DFT results

r²SCAN predicts that Ca$_3$Ni$_4$Cu$_4$ (space group I$\bar{4}$3m) has a plasma frequency of 1.27 eV, a rms Fermi velocity of 2.66 ×10⁵ m/s and a resistivity times mean free path of 83.2 ×10⁻¹⁶ Ω m².
r²SCAN gives Ca2Pd2Ga (space group C2/c) a plasma frequency of 2.76 eV, a rms Fermi velocity of 5.26 ×10⁵ m/s, a resistivity times mean free path of 36.9 ×10⁻¹⁶ Ω m², a lowest plasma frequency of 2.21 eV, a highest plasma frequency of 3.60 eV and a resistivity times mean free path along best axis of 23.7 ×10⁻¹⁶ Ω m².
r²SCAN gives Ca6Cu2N (space group P21/c) a plasma frequency of 2.49 eV, a rms Fermi velocity of 3.82 ×10⁵ m/s, a resistivity times mean free path of 32.2 ×10⁻¹⁶ Ω m², a lowest plasma frequency of 2.31 eV, a highest plasma frequency of 2.59 eV and a resistivity times mean free path along best axis of 30.0 ×10⁻¹⁶ Ω m².
r2SCAN+rVV10 predicts that Cs$_2$Ce$_2$ScS$_6$ (space group C2/m) has a plasma frequency of 0.15 eV, a rms Fermi velocity of 0.14 ×10⁵ m/s, a resistivity times mean free path of 334 ×10⁻¹⁶ Ω m², a lowest plasma frequency of 0.02 eV, a highest plasma frequency of 0.19 eV and a resistivity times mean free path along best axis of 208 ×10⁻¹⁶ Ω m².